Calculated properties

r2SCAN+rVV10 with HSE06 band edges run on cubic AlP(110)/cubic CuCl(110) interface finished: valence offset (film less substrate) = 0.182 eV, conduction offset (film less substrate) = 0.0833 eV